| Crystal | Space group | Functional | Result |
|---|---|---|---|
| orthorhombic Ir5Ta | Cmmm, no. 65 | hybrid DFT (HSE06) | cell volume (Z = 2) 173.8 Å³; volume per atom 14.49 Å³ |
| rhombohedral AlAuSe2 | R3m, no. 160 | DFT-PBEsol | cell volume (hexagonal axes) 298.3 Å³; number of atoms in the cell 12 |
| orthorhombic NbAg3Se2Te2 | Cmm2, no. 35 | DFT-PBEsol | cell volume (16 atoms) 472.4 Å³ |
| trigonal AlBe4LiN4 | P-3m1, no. 164 | DFT (r2SCAN) | cell volume 280.0 Å³; number of atoms in the cell 40 |
| cubic HfZrSr2O6 | Fm-3m, no. 225 | MACE-MPA-0 (machine-learned potential) | cell volume 579.4 Å³; number of formula units Z 4 |
| alpha-PbO2-type GeO2 | Pbcn, no. 60 | DFT-PBE | cell volume 114.7 Å³; number of formula units Z 4 |
| tetragonal Fe2SrAs2 | I4/mmm, no. 139 | HSE06+D3 | cell volume (10 atoms) 195.2 Å³ |
| monoclinic LaCsP4O12 | P21, no. 4 | BEEF-vdW | cell volume 612.4 Å³; number of formula units Z 2 |